First-principles data

| Formula | Space group | Method | Result |
|---|---|---|---|
| SrRhH3 | Pm-3m | DFT-r2SCAN | density 6.05 g/cm³; energy above competing phases 11 meV/atom; cohesive energy 3.46 eV/atom; states at Fermi level 0.18 per eV per atom |
| NpSbTe | P4/nmm | DFT-r2SCAN | density 9.12 g/cm³; energy above competing phases -128 meV/atom; cohesive energy 4.22 eV/atom; states at Fermi level 0.18 per eV per atom |
| BaCu4As2 | R-3m | r²SCAN+rVV10 | density 7.30 g/cm³; energy above competing phases 47 meV/atom; cohesive energy 3.96 eV/atom; states at Fermi level 0.24 per eV per atom |
| CsBiFe2O5 | P2/c | r²SCAN+U | density 6.23 g/cm³; energy above competing phases 5 meV/atom |